Computed values

orthorhombic MgAu2 (Cmcm) was studied in r²SCAN+rVV10, where its net moment equals 0.00 μB/formula unit.
rhombohedral HgZnSeS (R3m) was studied in r²SCAN+rVV10, where its net moment equals 0.00 μB/formula unit.
rhombohedral Mn2SbBi (R-3m) was studied in HSE06 (remark: another spin order may be lower), where its net moment equals 8.21 μB/formula unit.
tetragonal PtCoCu6 (P4/mmm) was studied in LDA (remark: another spin order may be lower), where its net moment equals 1.35 μB/formula unit.